Calculated properties

CrFeSb4 (P2/m) by r²SCAN -> net moment 0.0 μB per atom